Simulation summary

Q: What does r2SCAN+rVV10 give for LiPbInO4 in Imma?
A: The conventional cell volume is 374.6 Å³, the number of atoms in the cell is 28 and the volume per atom is 13.38 Å³.

Q: What does GGA-PBEsol give for NbN in Fm-3m?
A: The conventional cell volume (Z = 4) is 83.94 Å³ and the volume per atom is 10.49 Å³.

Task: estimate the WC result for Ag2BiGaSe4 in I-4.
Answer: conventional cell volume 441.5 Å³ and number of formula units Z 2

Task: estimate the MS2 result for NaNCO in R3m.
Answer: conventional cell volume (hexagonal axes, 12 atoms) 168.0 Å³ and volume per atom 14.00 Å³

Task: estimate the MACE-MPA-0+D3(BJ) (machine-learned potential) result for magnesium chloride (MgCl2) in Ibam.
Answer: conventional cell volume (Z = 4) 334.9 Å³ and volume per atom 27.91 Å³

Task: estimate the LDA result for Ga6P3Sb2As in Cm.
Answer: conventional cell volume 541.5 Å³ and number of formula units Z 2

Task: estimate the r²SCAN result for wurtsalt ZnZrN2.
Answer: conventional cell volume (4 atoms) 49.12 Å³

Q: What does GGA-PBEsol give for BeAg2SnSe4 in I-4?
A: The conventional cell volume is 381.3 Å³ and the number of formula units Z is 2.

Q: What does GGA-PBEsol give for GeSi7 in P-43m?
A: The conventional cell volume is 162.6 Å³, the number of atoms in the cell is 8 and the volume per atom is 20.32 Å³.

Q: What does PET-OMat-S (machine-learned potential) give for Nb5Mn3 in P4/mmm?
A: The conventional cell volume is 124.2 Å³ and the number of atoms in the cell is 8.

Q: What does r²SCAN give for CrGe2 in I4/mmm?
A: The conventional cell volume is 81.67 Å³, the number of atoms in the cell is 6 and the volume per atom is 13.61 Å³.

Q: What does r2SCAN+D3(BJ) give for NbPt2S3Se3 in Cm?
A: The conventional cell volume is 374.7 Å³, the number of formula units Z is 2 and the volume per atom is 20.82 Å³.

Task: estimate the SevenNet-0 (machine-learned potential) result for PdZr3Ni2Si3 in P3m1.
Answer: conventional cell volume (9 atoms) 159.8 Å³

Task: estimate the GGA-PBEsol result for Cs2SrTe2O8 in R-3m.
Answer: conventional cell volume (hexagonal axes) 744.9 Å³ and number of formula units Z 3

Q: What does GGA-PBEsol give for TiNbGe2Si2 in F222?
A: The conventional cell volume is 357.2 Å³ and the number of formula units Z is 4.

Task: estimate the r²SCAN result for PaSe in P-6m2.
Answer: conventional cell volume 50.06 Å³, number of atoms in the cell 2 and volume per atom 25.03 Å³

Task: estimate the r²SCAN result for dhcp FeH in P63/mmc.
Answer: conventional cell volume 54.80 Å³, number of atoms in the cell 8 and volume per atom 6.850 Å³

Task: estimate the PET-MAD-S 1.6 (machine-learned potential) result for Ag2ClBr in Amm2.
Answer: conventional cell volume 177.3 Å³, number of atoms in the cell 8 and volume per atom 22.16 Å³

Task: estimate the r2SCAN+rVV10 result for wülfingite (zinc hydroxide).
Answer: conventional cell volume 205.6 Å³, number of atoms in the cell 20 and volume per atom 10.28 Å³

Q: What does r²SCAN give for KIn2Cl3 in Immm?
A: The conventional cell volume is 385.4 Å³ and the number of formula units Z is 2.

Q: What does PET-OMAD-S (machine-learned potential) give for Ca3TlCd2 in P-3m1?
A: The conventional cell volume is 162.7 Å³ and the number of formula units Z is 1.

Q: What does r²SCAN give for AgZn2 in P-3m1?
A: The conventional cell volume (Z = 1) is 45.83 Å³.

Task: estimate the r2SCAN+rVV10 result for Na4AgCl5 in Immm.
Answer: conventional cell volume (20 atoms) 428.0 Å³ and volume per atom 21.40 Å³

Q: What does rVV10 give for Bi4Se4Br3Cl in Cm?
A: The conventional cell volume is 762.5 Å³ and the number of formula units Z is 2.